First-principles data

According to Stillinger-Weber (force field), ordered ZnS0.4Se0.6 in I-4m2 has a unit-cell volume (20 atoms) of 434.5 Å³. According to DFT-r2SCAN, In2BSb3 in Imm2 has a unit-cell volume of 344.2 Å³ and a number of atoms in the cell of 12. According to DFT-PBEsol, Ba4CuAuO4Cl2 in C2/m has a unit cell volume of 592.4 Å³ and a number of atoms in the cell of 24. At the DFT-PBEsol level, BaAg2SiTeS2Se in P1 shows a volume of the unit cell of 198.8 Å³, a number of formula units Z of 1 and a volume per atom of 24.85 Å³.